Calculations on TiMnSc2O6 in R3 with PBEsol+DMFT yield a largest lasting moment of a d shell in the paramagnet of 4.788 μB and a largest instantaneous moment of a d shell of 4.810 μB.
With PBEsol+DMFT, we obtain for the dicalcium cuprate (100) surface in Immm (slab thickness = 4.8 Å) a largest lasting moment of a d shell in the paramagnet of 0.172 μB, a largest instantaneous moment of a d shell of 0.847 μB and a mass enhancement of the quasiparticles of 1.687.
Calculations on Pd6RhCr in P4/mmm with PBEsol+DMFT yield a largest lasting moment of a d shell in the paramagnet of 4.150 μB and a largest instantaneous moment of a d shell of 4.272 μB.
With PBEsol+DMFT, we obtain for the ZnCo3 (11-20) surface in R-3m (slab thickness = 5.0 Å) a largest lasting moment of a d shell in the paramagnet of 1.263 μB, a largest instantaneous moment of a d shell of 1.748 μB and a mass enhancement of the quasiparticles of 2.813.
With PBEsol+DMFT, we obtain for TaTiGe in P-62m a largest lasting moment of a d shell in the paramagnet of 0.161 μB, a largest instantaneous moment of a d shell of 1.617 μB and a mass enhancement of the quasiparticles of 1.115.
Calculations on the MnAsSe (001) surface in P21/c (slab thickness = 5.3 Å) with PBEsol+DMFT yield a largest lasting moment of a d shell in the paramagnet of 2.695 μB and a largest instantaneous moment of a d shell of 3.080 μB.
With PBEsol+DMFT, we obtain for InRhRuHf in P4/nmm a largest lasting moment of a d shell in the paramagnet of 0.047 μB, a largest instantaneous moment of a d shell of 1.443 μB and a mass enhancement of the quasiparticles of 1.086.
Calculations on MoVS2Se2 in P-6m2 with PBEsol+DMFT yield a largest lasting moment of a d shell in the paramagnet of 0.540 μB, a largest instantaneous moment of a d shell of 1.830 μB and a mass enhancement of the quasiparticles of 1.458.